DFT results

With r²SCAN shifted to the HSE06 gap, we obtain for weberite-type Na2O7Te2 a refractive index at 589 nm for light polarized along a of 1.88, an index of refraction along b at a wavelength of 589 nm of 1.87 and a RI at 589 nm (along c) of 1.93.

With r2SCAN meta-GGA, we obtain for arsenopyrite-type FeSSb (at 600 K) a cutoff frequency for 50% of the phonon heat transport of 65 cm⁻¹ and a cutoff frequency for 90% of the phonon heat transport of 138 cm⁻¹.

Calculations on the N_O defect in fergusonite holmium orthotantalate (space group C2/c) (site 8f at 0.24 0.47 0.21) with r²SCAN with HSE06 band edges (remark: 4f levels left out) yield a triple donor level (3+/2+) above E_v of 0.95 eV, a triple donor level (3+/2+) below E_c of 4.76 eV, an acceptor level (0/1-) above E_v of 1.88 eV and an acceptor level (0/1-) below E_c of 3.84 eV.

Calculations on the N_S defect in stannite CuInS4Zn2 with r²SCAN with HSE06 band edges (remark: further charges may be stable) yield a ZPL of the conduction-band-to-defect transition (initial charge state 0) of 1.45 eV, an E_rel (e⁻ capture at q = 0) of 0.19 eV, an average phonon energy for electron capture in charge state 0 of 33 meV, a lower limit on the Huang–Rhys factor for electron capture by a center of charge 0 of 5.7, a classical CC-diagram barrier to nonradiative electron trapping by a defect of charge 0 of 2.12 eV and a luminescence peak if a centre of charge 0 captures an electron radiatively of 1.27 eV.